First-principles data

1. WC in P63/mmc: DFT-r2SCAN unit cell volume (Z = 2) 40.88 Å³
2. NiAlGe in F-43m: WC volume of the unit cell 176.3 Å³, number of atoms in the cell 12
3. TaNb2P3 in P-3m1: DFT-PBE unit-cell volume 97.59 Å³, number of atoms in the cell 6
4. K3Tl2InI6 in Cm: DFT-PBEsol unit cell volume (Z = 2) 1012 Å³